Task: estimate the r2SCAN result for MnGaAl2 (No. 139).
Answer: RMS Fermi velocity vF,rms 5.49 10⁵ m/s, a-axis plasma frequency 4.66 eV, b-axis plasma energy ħω_p 4.66 eV and plasma energy along the c direction 2.82 eV

Q: What does r2SCAN give for Pd4Se (No. 114)?
A: The RMS Fermi velocity vF,rms is 3.05 10⁵ m/s, the a-axis plasma frequency is 2.75 eV, the b-axis plasma energy ħω_p is 2.75 eV and the plasma energy along the c direction is 2.29 eV.

Task: estimate the r2SCAN result for Ti3Mo (No. 71).
Answer: RMS Fermi velocity vF,rms 3.07 10⁵ m/s, a-axis plasma frequency 4.40 eV, b-axis plasma energy ħω_p 4.95 eV and plasma energy along the c direction 3.36 eV

Q: What does r2SCAN give for Y6MgRh2 (No. 71)?
A: The RMS Fermi velocity vF,rms is 1.57 10⁵ m/s, the a-axis plasma frequency is 1.98 eV, the b-axis plasma energy ħω_p is 1.16 eV and the plasma energy along the c direction is 1.44 eV.